Calculated properties

When ZrTi7N8 [Fm-3m] is calculated with r²SCAN, the maximum phonon energy is 82 meV.

We ran r²SCAN on Y4Rh2Au [R-3m] and found that its minimum yttrium–rhodium bond distance d_min is 2.92 Å and its minimum yttrium–gold bond distance d_min is 3.02 Å.

When MnS2 [Pnnm] is calculated with r²SCAN + SOC, the spin-only magnetisation is 0.67 T.

We ran r²SCAN+U on Sr3Ca5Co4Fe4O24 [P1] and found that its energy above the convex hull is 64 meV atom⁻¹ and its volumetric mass density is 4.94 g cm⁻³.

When NaLiO [P4/nmm] is calculated with r²SCAN shifted to the HSE06 gap, the n(E ⊥ c) at 589 nm is 1.63 and the index of refraction along c at a wavelength of 589 nm is 1.66.

When C8H7SbSe2 [P21] is calculated with HSE06+D3, the volume per atom is 14.6 Å³/atom.

We ran r²SCAN+rVV10 on RaSbO2Br [Cmcm] and found that its formation energy from the elements is -2.19 eV/atom.

We ran r²SCAN on perovskite NdRhO3 [Pnma] (remark: 4f levels left out) and found that its calculated energy gap is 0.91 eV.

We ran r²SCAN on Cu6Zn2Si [C2/m] and found that its PDOS(EF) of copper 3d orbitals per eV per atom of Cu is 0.081, its PDOS(EF) of zinc 3d orbitals per eV per atom of Zn is 0.008 and its PDOS(EF) of silicon 3p orbitals per eV per atom of Si is 0.46.

When the (11-20) face of MoMnGaC [P-3m1] (t_film = 5.9 Å) is calculated with HSE12, the workfunction is 4.02 eV.

We ran r²SCAN+rVV10 on orthorhombic Pd3B(010)/TiO2(110) [P42/mnm] and found that its shortest nearest-neighbour distance across the interface is 2.08 Å and its interface dipole (ID) is -0.82 eV.

When Ba2Bi2O5 [P21/c] is calculated with r²SCAN+D4, the electron effective mass is 0.59 mₑ.